DFT results

Compound; Space group; Case; Functional; Remark; Result
AgCuInF₆; C2/c; -; DFT (r2SCAN); -; "bulk modulus divided by modulus of rigidity 3.18; longitudinal wave velocity 3.50 km s⁻¹; sound velocity vT (shear mode) 1.65 km s⁻¹; mean sound speed 1.85 km s⁻¹; Debye temperature θD 225 K; minimal lattice thermal conductivity (k_min) 0.63 W/(m K)"
CoZn3; Pm-3m; -; r²SCAN+rVV10; -; "largest site-resolved magnetic moment 1.49 μ_B; volume magnetization μ0M 0.00 T; abs(P(EF)) 0.00 %; energy by which FM order is favored over the best competing order -97 meV per magnetic atom"
Cu₂CdGeSeS₃; Cm; -; DFT (r2SCAN); -; "Cu-projected mean phonon frequency 113 1/cm; Cd-projected mean phonon frequency 96 1/cm; Ge-projected mean phonon frequency 199 1/cm; Se-projected mean phonon frequency 159 1/cm; S-projected mean phonon frequency 266 1/cm"
ordered LiTa₀.₅Nb₀.₅O₃; R3; Mg dopant on a Li site, lattice site 3a (0 0 0.5), growth environment most favourable for its incorporation; r²SCAN with HSE06 band edges; further charges may be stable; ΔHf (EF = E_VBM + Eg/2) -1.34 eV
MoNi₅; Cmmm; Pt dopant on a Ni site (site 3 of 3), site fraction 1/30; DFT (r2SCAN); -; "unit-cell parameter a 3.575 Å; unit cell dimension b 10.62 Å; c 3.589 Å; mean dopant–neighbour distance over the 12 closest atoms 2.570 Å; ΔV/V (per-atom volumes) 1.371 %"
cubic LaPd₃(110) grown on cubic CdSe(110); -; -; r²SCAN+rVV10; -; "closest atomic contact across the interface 2.43 Å; dipole potential step across the interface -0.66 eV"
HfPd₈Sn₂; C2/m; -; DFT (r2SCAN); -; "electric field gradient (EFG) Vzz at hafnium nuclei -6.06 ×10²¹ V/m²; Hf-site field-gradient asymmetry parameter 0.38; abs(CQ) for Hf 494 MHz; position of the highest-frequency peak in the hafnium NQR spectrum 104 MHz; electric field gradient (EFG) Vzz at tin nuclei 9.88 ×10²¹ V/m²; Sn-site field-gradient asymmetry parameter 0.84"
Ru7Cu; Cmm2; -; DFT-PBEsol; -; "lowest q = 0 optical phonon frequency ν_opt (minus sign if imaginary) 130.5 1/cm; λep 0.506; electron MFP at 300 K 3.285 nm"